Computed values

Calculations on lithium yttrium titanium oxide (LiYTi2O6) (Pmc2_1) with DFT-r2SCAN yield a magnetization M of 0.00 μ_B/atom.
With r²SCAN+rVV10, we obtain for a (0001)-oriented surface of A7 elemental antimony (top layer Sb, then Sb) a work function Φ of 4.29 eV. Experiment gives Sb (R-3m) a work function of 4.7 eV.
With HSE06+SOC, we obtain for p-type carriers in indium(II) sulfide (P-6m2) a Seebeck coefficient S at T = 600 K and doping concentration 1e+18 cm⁻³ of 555 uV/K, a Seebeck coefficient S at T = 600 K and doping concentration 1e+19 cm⁻³ of 358 uV/K and a Seebeck coefficient S at T = 600 K and doping concentration 1e+20 cm⁻³ of 172 uV/K.
With r²SCAN+rVV10, we obtain for Ir(110) (Fm-3m) grown on PtGe2(010) (Pnnm) a work per unit area to separate the interface into two free surfaces of 3.60 J/m², a shortest distance across the interface of 2.41 Å and a junction contact potential of 0.439 eV.
Calculations on the (10-10) surface of BeO (P63/m) (ending in BeO over Be) with DFT-r2SCAN yield a surface energy per unit area of 0.79 J/m².
With DFT-r2SCAN, we obtain for the Sm-Pd-Ga compound SmPd2Ga (Pnma) a ρλ product along the least favorable axis of 24.1 ×10⁻¹⁶ Ω m².
Calculations on C18H10Cl2O2S2 (P-1) with rVV10 yield a directionally averaged hole effective mass (harmonic mean) of 5.575 m_e.
Calculations on barium indium telluride (BaIn2Te4) (I422) with DFT-r2SCAN yield a ρ of 5.39 g/cc, an energy above the convex hull of competing phases of 14 meV per atom and an E_coh per atom of 3.24 eV/atom.